First-principles data

r2SCAN+rVV10 predicts that C₂H₇N₄SBr [P-1, No. 2] has a lattice vibrational free energy at 50 K of 207 meV per atom, a lattice vibrational free energy at 100 K of 205 meV per atom, a lattice vibrational free energy at 200 K of 197 meV per atom, a lattice vibrational free energy at 298 K of 184 meV per atom, a lattice vibrational free energy at 600 K of 125 meV per atom and a lattice vibrational free energy at 1000 K of 7 meV per atom.

RPA@PBEsol gives Mn2Sn [I4/mmm] (remark: doubtful: it includes the strain energy of another functional's geometry) a ΔEf of 0.15 eV/atom.

DFT-r2SCAN gives a Br interstitial defect in Zr₂BN [Cmcm, No. 63] a relaxation volume Ω_rel of an interstitial bromine atom of 24.6 Å3 and a difference in total cell magnetic moment (with minus without one interstitial Br atom) of 0.00 Bohr magnetons.

r2SCAN+rVV10 with HSE06 band edges gives a film of SnSe(010) (Cmcm) on Ca₄As₂O(001) a valence band lineup (film measured from the substrate) of 0.412 eV and a conduction band lineup (film measured from the substrate) of -0.958 eV.

DFT-r2SCAN predicts that HfPtAl [P-62m] has an electronic density of states N(EF) with SO coupling of 0.61 per eV per atom and an atomisation energy per atom including spin-orbit effects of 6.04 eV/atom.

r2SCAN+rVV10 shifted to the HSE06 gap gives RbLaVS4 [P-1] a calculated offset of the absorption onset above the band gap of 0.09 eV, a threshold energy for direct absorption of 10 per micrometer of 1.97 eV, a direct absorption coefficient at 589 nm of 21 per μm and an ideal solar cell efficiency for a 0.5 μm thick absorber with direct absorption only of 23.4 %.

DFT-r2SCAN predicts that Ti4Pd2Pt3 [C2/m] has a ρλ along the worst axis of 35.8 ×10⁻¹⁶ Ω m².

DFT-r2SCAN gives 193Ir Mössbauer spectroscopy of In₄IrMg [I4/mcm, No. 140] a δ(Ir) relative to metallic Ir of -0.63 mm/s.

r2SCAN with HSE06 band edges gives O vacancy in titanite-type CaGe2O5 [C2/c] (site 4e at 0 0.07 0.25) (remark: further charges may be stable) a ZPL (h⁺ capture at q = 0) of 2.81 eV, a reorganization energy for hole capture by the q = 0 defect of 1.44 eV, a mean energy of the phonons coupled to hole capture by a centre of charge 0 of 50 meV, a lower limit of the Huang-Rhys parameter for hole capture at q = 0 of 28.8, a classical energy barrier for hole capture by multiphonon emission at charge 0 of 0.33 eV and an Eem (radiative h⁺ capture, initial charge 0) of 1.37 eV.

DFT-PBEsol predicts that SrCs₂Se₂O₈ [R-3m, No. 166] has an atomic volume of 17.6 Å^3/atom.

r2SCAN+U predicts that axinite-(Fe) (Al₂FeCa₂HSi₄BO₁₆) has a net spin moment of 0.15 μB per atom.

DFT-r2SCAN predicts that CuHf₄C₂ [Cmcm, No. 63] has a bare plasma frequency ωpl of 2.84 eV, an RMS Fermi velocity of 3.37 ×10⁵ m/s, a ρλ of 22.3 ×10⁻¹⁶ Ω m², a lowest plasma frequency ωp of 2.06 eV, a maximum plasma frequency of 3.89 eV and a product of resistivity and electron mean free path along the most favourable axis of 12.7 ×10⁻¹⁶ Ω m².

DFT-r2SCAN predicts that TaNaS₃ [C2/c, No. 15] has a mean atoms-in-molecules (AIM) charge on Na of 0.87 e, a mean atoms-in-molecules (AIM) charge on Ta of 2.24 e and a mean atoms-in-molecules (AIM) charge on S of -1.04 e.

DFT-HSE06 predicts that VK₂Te₃ [P-1, No. 2] has a calculated electronic band gap of 1.40 eV.

r2SCAN+rVV10 predicts that HgRbSbSe₃(111) [P2₁/c, No. 14] (RbHgSe termination above Se) has a vertical relaxation of surface selenium (negative towards the centre of the slab) of 0.02 Å, a vertical relaxation of surface rubidium (negative towards the centre of the slab) of -0.08 Å and a vertical relaxation of surface mercury (negative towards the centre of the slab) of -0.41 Å.

PBEsol + spin-orbit coupling predicts that SnIn₂ZnBa [I4mm, No. 107] has a transition temperature Tc calculated with μ* set to 0.10 of 0.00 K and a transition temperature Tc calculated with μ* set to 0.16 of 0.00 K.

r2SCAN+rVV10 predicts that NpHgRb₂Br₆ [R-3, No. 148] has an energy above the convex hull of 113 meV per atom, an energy of cohesion of 3.22 eV/atom, a density of 4.81 g/cm³ and an energy of formation including the spin-orbit interaction of -1.589 eV/atom.

r2SCAN-L gives Al₂ScYN₄ [R3m, No. 160] a mh* (harmonic average over directions) of 0.443 m0.

r2SCAN, at 300 K with vibrations gives Th₂C₂As [C2/c, No. 15] a r2SCAN volume at 300 K including vibrational effects of 20.62 Å^3/atom.

r2SCAN+rVV10 shifted to the HSE06 gap predicts that CdCl2-type anhydrous magnesium chloride has a threshold energy for direct absorption of 1 per micrometer of 7.06 eV, a calculated offset of the absorption onset above the band gap of 0.09 eV, a threshold energy for direct absorption of 10 per micrometer of 7.83 eV, a direct absorption coefficient at 589 nm of 0.00 per μm and an ideal solar cell efficiency for a 0.5 μm thick absorber with direct absorption only of 0.0 %.

r2SCAN+rVV10 gives α-lanthanum(III) sulfide a shear modulus μ of 37.6 GPa, an elastic modulus (E) of 96.6 GPa, a Poisson's ratio σ of 0.29, a density of 4.96 g/cm³, a modulus of hydrostatic compression of 74.4 GPa and a universal elastic anisotropy (AU) of 0.25. In the lab, it shows a density of 5 g/cm³ (orthorhombic).

r2SCAN and HSE06 gives MnAg₂GeS₄ [I-4, No. 82] an elastic modulus c16 of -0.1 GPa.

DFT-r2SCAN predicts that Cu₄BaP₂ [Cmmm, No. 65] has an atomic volume of 17.3 Å^3/atom.

HSE06 + spin-orbit coupling predicts that holes in Cu₂SiSe₃ [Cc, No. 9] has a Seebeck coefficient (1e+18 cm⁻³ doping, 600 K) of 624 μV/K, a Seebeck coefficient (1e+19 cm⁻³ doping, 600 K) of 428 μV/K, a Seebeck coefficient (1e+20 cm⁻³ doping, 600 K) of 245 μV/K and a Seebeck coefficient (1e+21 cm⁻³ doping, 600 K) of 103 μV/K.

MACE-MPA-0 (machine-learned potential) gives Cu2Pb3GeAs6 [P1] a vt (polycrystal) of 1.401 km/s and a Debye temperature (elastic) of 157.5 K.

r2SCAN+U predicts that IrMn₂O₆ [Pnnm, No. 58] has an atomic volume of 10.2 Å^3/atom.

r2SCAN+D3(BJ) predicts that SbTe [P-3m1, No. 164] has a unit-cell edge length a of 4.294 Å and a unit-cell parameter c of 24.26 Å. As measured, SbTe (P-3m1) has a = 4.26, c = 23.9 Å (BiSe type).

r2SCAN+rVV10 predicts that C₁₁H₁₁BrN₂O₂ [P2₁, No. 4] has an EFG Vzz (Br) of 73.0 ×10²¹ V/m², an electric field gradient asymmetry η at the bromine nucleus of 0.09, a magnitude of the Br quadrupole coupling constant of 545 MHz and a Br NQR frequency ν_NQR (highest line) of 273 MHz.

r2SCAN+rVV10 predicts that Ba2CuTe2F2 [P-4m2] has a real part of the dielectric function at 633 nm of 4.5 and an imaginary part of the relative permittivity at 633 nm of 2.1.

r2SCAN+U predicts that Sr2Co3O8 [P-1] (remark: without LO-TO splitting) has a highest optical phonon frequency at Γ of 679 cm-1.

r2SCAN + spin-orbit coupling predicts that electron carriers in Ti₃Zn₂O₈ [C2/m, No. 12] has a Seebeck coefficient (1e+18 cm⁻³ doping, 300 K) of -570 μV/K, a Seebeck coefficient (1e+19 cm⁻³ doping, 300 K) of -372 μV/K, a Seebeck coefficient (1e+20 cm⁻³ doping, 300 K) of -188 μV/K and a Seebeck coefficient (1e+21 cm⁻³ doping, 300 K) of -68 μV/K.

r2SCAN+rVV10 gives Tl2RaO2 [R-3m] a 6s-projected electron count per Tl site in the occupied bands of 1.7, a barycentre of the filled part of the Tl 6s band referenced to the valence band edge Ev of -4.13 eV, a 6p-projected electron count per Tl site in the occupied bands of 0.9, a barycentre of the filled part of the Tl 6p band referenced to the valence band edge Ev of -2.50 eV, a 2p-projected electron count per O site in the occupied bands of 5.1 and a barycentre of the filled part of the O 2p band referenced to the valence band edge Ev of -1.67 eV.